First-principles data

Crystal & Space group & Theory & Result \\
\hline
Ir$_{3}$Pb$_{2}$Al & P4/mmm, #123 & HSE06 hybrid DFT & unit-cell volume 101.7 Å³; number of formula units Z 1; volume per atom 16.94 Å³ \\
SrPtGeSi$_{2}$ & I4mm, #107 & r2SCAN meta-GGA & unit-cell volume 192.4 Å³; number of formula units Z 2 \\
HfTa4Si3 & I4/mcm & PET-OMat-S (machine-learned potential) & volume of the conventional unit cell 522.2 Å³; number of formula units Z 4; volume per atom 16.32 Å³ \\
potassium hydride & Fm$\bar{3}$m, #225 & optB88-vdW & volume of the conventional unit cell (8 atoms) 177.5 Å³ \\